First-principles data

cubic antiperovskite K3AuO by MACE-MPA-0+D3(BJ) (machine-learned potential) => unit cell volume 138.0 Å³, number of formula units Z 1, volume per atom 27.60 Å³
LiSr2Cu3Se4 (space group Pmn21) by r2SCAN+rVV10 => unit cell volume 407.2 Å³, number of atoms in the cell 20
AgPtPS2 (space group Cmc21) by rev-vdW-DF2 => unit cell volume (20 atoms) 368.4 Å³
InZn2 (space group C2/m) by PBEsol => unit cell volume 107.5 Å³, number of atoms in the cell 6
Tl2MoO6 (space group P-1) by r²SCAN => unit cell volume 238.1 Å³, number of atoms in the cell 18
α-quartz SiO2 (space group P3221) by PBEsol => unit cell volume 116.1 Å³, number of formula units Z 3, volume per atom 12.90 Å³
CsH2N (space group P21/m) by SevenNet-l3i5 (machine-learned potential) (remark: doubtful: it relaxed to a cell whose proportions differ from the given one's by over 8%) => unit cell volume 162.5 Å³, number of atoms in the cell 8, volume per atom 20.32 Å³
AgTcCl6 (space group C2) by r2SCAN+rVV10 => unit cell volume 359.2 Å³, number of atoms in the cell 16
ZrFeP (space group P-62m) by r²SCAN => unit cell volume (9 atoms) 130.4 Å³
Ga8O11F2 (space group C2/m) by r2SCAN+rVV10 => unit cell volume 892.1 Å³, number of formula units Z 4, volume per atom 10.62 Å³
face-centered cubic Ag by PBEsol => unit cell volume (4 atoms) 66.56 Å³
monoclinic NbTe2 by optB88-vdW => unit cell volume 505.9 Å³, number of formula units Z 6